chalcopyrite ZnSiAs₂ by HSE06 → calculated Eg^dir 1.75 eV, calculated Eg (with SOC) 1.68 eV [measured: smallest direct gap 2.13 eV (chalcopyrite, 298 K), band gap 1.7 eV (chalcopyrite, 300 K, direct)]
Sr₂ZnAsN (space group #11) by r²SCAN → net magnetic moment μ 0.0 μB per atom
Mo3Se4Te2 (space group P3m1) by PBEsol+DMFT → largest persistent d-electron local moment in the paramagnet 0.078 μB, largest instantaneous d-shell moment m_inst 1.766 μB
InSiS3 (space group R-3), neutral S vacancy, S-rich by r2SCAN+rVV10 → ΔEf 2.9 eV